Computed values

B1 magnesium monoxide, Ga_Mg-B_Mg associate by r²SCAN => metastable transition level ε(2+/1+) measured from the VBM 4.45 eV, metastable transition level ε(1+/0) measured from the VBM 4.06 eV, metastable transition level ε(0/1-) measured from the VBM 5.10 eV
rutile germanium(IV) oxide (P42/mnm, tetragonal), N_O-F_O associate by HSE06 => metastable transition level ε(3+/2+) measured from the VBM 0.17 eV, metastable transition level ε(3+/2+) measured down from the CBM 3.57 eV
anatase titanium(IV) oxide (I41/amd, tetragonal), N_O by r²SCAN => metastable transition level ε(6+/5+) measured from the VBM 0.16 eV, metastable transition level ε(5+/4+) measured from the VBM 1.37 eV, metastable transition level ε(4+/3+) measured from the VBM 1.52 eV, metastable transition level ε(3+/2+) measured from the VBM 1.21 eV, metastable transition level ε(2+/1+) measured from the VBM 1.79 eV, metastable transition level ε(1+/0) measured from the VBM 0.98 eV
baddeleyite (zirconium(IV) oxide), Hf_Zr-C_O associate by HSE06 (remark: C_O–Hf_Zr(+6) may not be converged) => metastable transition level ε(6+/5+) measured from the VBM 3.07 eV, metastable transition level ε(6+/5+) measured down from the CBM 2.14 eV
zinc-blende GaAs (F-43m), S on As's site next to a vacancy of As by HSE06 (remark: S_As–v_As can rearrange into a lower defect) => metastable transition level ε(2+/1+) measured from the VBM 0.57 eV, metastable transition level ε(2+/1+) measured down from the CBM 0.78 eV
β-trisilicon tetranitride (P63/m, hexagonal), Ti_Si-Ge_Si associate by r²SCAN (remark: Ge_Si–Ti_Si(-3) has rearranged away from the named sites; some electrons of Ge_Si–Ti_Si(-3) may be the host's own) => metastable transition level ε(2-/3-) measured from the VBM 4.08 eV
zinc-blende InP (F-43m), O on P's site next to a vacancy of In by r²SCAN (remark: O_P–v_In(+2) can rearrange into a lower defect; O_P–v_In can rearrange into a lower defect; the host may rearrange around O_P–v_In(+2)) => metastable transition level ε(2+/1+) measured from the VBM -0.30 eV
alpha-gallium mononitride, F_i-F_i associate by r²SCAN (remark: the host may rearrange around F_i–F_i(0)) => metastable transition level ε(0/1-) measured from the VBM 0.64 eV
disilicon dinitride oxide (Cmc21, orthorhombic), F_O-F_O associate by HSE06 => metastable transition level ε(2+/1+) measured from the VBM 3.98 eV, metastable transition level ε(2+/1+) measured down from the CBM 2.62 eV, metastable transition level ε(1+/0) measured from the VBM 2.61 eV, metastable transition level ε(1+/0) measured down from the CBM 4.00 eV, metastable transition level ε(0/1-) measured from the VBM 5.01 eV, metastable transition level ε(0/1-) measured down from the CBM 1.60 eV
indium gallium zinc oxide (P2/m, monoclinic), N_O-Ga_Zn associate, an ordered alloy by HSE06 => metastable transition level ε(3+/2+) measured from the VBM 0.43 eV, metastable transition level ε(3+/2+) measured down from the CBM 2.55 eV, metastable transition level ε(2+/1+) measured from the VBM 0.14 eV, metastable transition level ε(2+/1+) measured down from the CBM 2.85 eV
hafnon (hafnium(IV) silicate), H_i-Ti_Hf associate by r²SCAN => metastable transition level ε(0/1-) measured from the VBM 4.79 eV, metastable transition level ε(1-/2-) measured from the VBM 3.91 eV
wurtzite aluminium nitride (P63mc, hexagonal), O_N-C_N associate by r²SCAN => metastable transition level ε(1-/2-) measured from the VBM 4.99 eV
monoclinic HfO2 (P21/c), Mg on Hf's site next to a vacancy of O by HSE06 => metastable transition level ε(1+/0) measured from the VBM 0.72 eV, metastable transition level ε(1+/0) measured down from the CBM 4.97 eV
beta-gallium sesquioxide, H_i-V_O associate by HSE06 (remark: the atom fills the vacancy) => metastable transition level ε(2+/1+) measured from the VBM 1.50 eV, metastable transition level ε(2+/1+) measured down from the CBM 2.69 eV
alpha-quartz silicon(IV) oxide (P3221, trigonal), F_i-F_O associate by HSE06 => metastable transition level ε(1-/2-) measured from the VBM 5.96 eV, metastable transition level ε(1-/2-) measured down from the CBM 1.83 eV
A-type lanthanum sesquioxide, N_O by r²SCAN => metastable transition level ε(1+/0) measured from the VBM 0.86 eV
zincite (zinc monoxide), V_O-Ag_Zn associate by PBE0 => metastable transition level ε(1+/0) measured from the VBM 2.04 eV, metastable transition level ε(0/1-) measured from the VBM 1.99 eV
bixbyite In2O3 (Ia-3), interstitial O next to interstitial O by HSE06 => metastable transition level ε(1-/2-) measured from the VBM 1.95 eV, metastable transition level ε(1-/2-) measured down from the CBM 0.65 eV
4H-carborundum, Ti_Si-F_C associate by HSE06 => metastable transition level ε(3+/2+) measured from the VBM 1.05 eV, metastable transition level ε(3+/2+) measured down from the CBM 2.09 eV, metastable transition level ε(2+/1+) measured from the VBM 1.04 eV, metastable transition level ε(2+/1+) measured down from the CBM 2.10 eV
alpha-Al2O3 (R-3c), Cl on O's site next to Si on Al's site by HSE06 => metastable transition level ε(2+/1+) measured from the VBM 6.55 eV, metastable transition level ε(2+/1+) measured down from the CBM 1.55 eV, metastable transition level ε(1+/0) measured from the VBM 5.61 eV, metastable transition level ε(1+/0) measured down from the CBM 2.49 eV
HfZrO4 (Pc), Al on Zr's site next to a vacancy of O, an ordered alloy by HSE06 => metastable transition level ε(2-/3-) measured from the VBM 5.28 eV, metastable transition level ε(2-/3-) measured down from the CBM 0.30 eV
wurtzite BeO (P63mc), B on Be's site by HSE06 => metastable transition level ε(2-/3-) measured from the VBM 7.97 eV, metastable transition level ε(2-/3-) measured down from the CBM 1.61 eV